At the SevenNet-l3i5 (machine-learned potential) level, AlGaMn in P4₂/mmc shows a unit cell volume (Z = 2) of 95.61 Å³.
According to SevenNet-0+D3(BJ) (machine-learned potential), Ba2CaO3 in P-3m1 has a unit cell volume of 111.9 Å³ and a number of formula units Z of 1.
At the DFT-r2SCAN level, Pb₅Ir₂Y₄ in P2/m shows a unit cell volume of 284.7 Å³ and a number of atoms in the cell of 11.
According to r2SCAN+rVV10, Sr3LaZnRuO8 in Amm2 has a unit cell volume of 383.9 Å³, a number of formula units Z of 2 and a volume per atom of 13.71 Å³.
At the PET-OMat-S (machine-learned potential) level, cesium hexafluorotitanate(IV) in P3̄m1 shows a unit cell volume (9 atoms) of 177.8 Å³ and a volume per atom of 19.76 Å³.
According to HSEsol, In₃AuPt₂Y₃ in P6̄2m has a unit cell volume of 191.7 Å³, a number of atoms in the cell of 9 and a volume per atom of 21.30 Å³.
According to DFT-r2SCAN, Zn₉Lu₂La in R3̄m has a unit cell volume (hexagonal axes, Z = 3) of 641.5 Å³.
According to DFT-PBE, YReFe11 in Imm2 has a unit cell volume (Z = 2) of 335.1 Å³.
At the EAM (force field) level, Al₂CuAg in Imm2 (remark: doubtful: it relaxed to a cell whose proportions differ from the given one's by over 8%) shows a unit cell volume (8 atoms) of 126.1 Å³.
At the PBE+D3 level, indium mononitride shows a unit cell volume (Z = 2) of 64.06 Å³.
At the DFT-r2SCAN level, Cs2LiLuCl6 in Fm-3m shows a unit cell volume of 1130 Å³, a number of formula units Z of 4 and a volume per atom of 28.25 Å³.
At the r2SCAN+rVV10 level, Th₂N₂ClF in P4mm shows a unit cell volume of 107.3 Å³, a number of formula units Z of 1 and a volume per atom of 17.88 Å³.
At the r2SCAN+rVV10 level, Mn3CrTe8 in R-3m shows a unit cell volume (hexagonal axes, 36 atoms) of 972.4 Å³.
According to DFT-r2SCAN, Cs2Sn2W3O12 in P213 has a unit cell volume of 1543 Å³ and a number of atoms in the cell of 76.
According to MACE-MPA-0 (machine-learned potential), Al2CO in I-42d has a unit cell volume (16 atoms) of 183.6 Å³.
At the DFT-PBEsol level, AlIn3Bi4 in P-43m shows a unit cell volume of 299.0 Å³ and a number of atoms in the cell of 8.
According to DFT-PBEsol, PdGe in P213 has a unit cell volume of 123.2 Å³ and a number of formula units Z of 4.
According to DFT-r2SCAN, cadmium(II) selenide in P3₂21 has a unit cell volume (Z = 3) of 151.9 Å³ and a volume per atom of 25.32 Å³.
At the PBE0 level, cohenite (triiron carbide) shows a unit cell volume (Z = 4) of 161.3 Å³.
According to DFT-PBE, Ti2Fe3Ge2 in R3m has a unit cell volume (hexagonal axes) of 283.7 Å³, a number of atoms in the cell of 21 and a volume per atom of 13.51 Å³.
At the r2SCAN+U level, Fe8Si3O16 in P1 shows a unit cell volume of 278.9 Å³ and a number of formula units Z of 1.
According to DFT-PBEsol, Pd₂LaSb in Fm3̄m has a unit cell volume of 329.7 Å³ and a number of formula units Z of 4.
At the DFT (LDA) level, InGaAsSb in Pmm2 shows a unit cell volume of 110.9 Å³ and a number of atoms in the cell of 4.
At the rev-vdW-DF2 level, Sb₃AsI₁₂Br₈Cl₂₄ in P1̄ shows a unit cell volume (Z = 1) of 1564 Å³ and a volume per atom of 32.58 Å³.